Computed values

HSE06 predicts that AsBe₂H₂Li (P2₁/m) has a computed minimum direct band gap of 3.91 eV and a computed SOC-corrected band gap of 3.52 eV.
MACE-MPA-0 (machine-learned potential) predicts that intermetallic TiMnFe₂ (P4/mmm) has a bulk elastic modulus of 159 GPa.